crystal & space group & case & theory & remark & barrier to splitting gaseous H2S in r2SCAN [eV] \\
\hline
Fe$_{4}$Ni$_{5}$Zn & Pmmm, no. 47 & (001) slab & the study of a molecule's splitting in DFT (r2SCAN, on a path from the gas that only a learned potential relaxed) & on the Ni side of (001) & 0.00 \\